Computed values

[MACE-MPA-0 (machine-learned potential)] KLaSn2O6 in Fm-3m: conventional cell volume = 548.2 Å³, number of atoms in the cell = 40
[PET-OMat-S (machine-learned potential)] Co1 Mn2 Sb1 in #216: conventional cell volume = 213.3 Å³, number of formula units Z = 4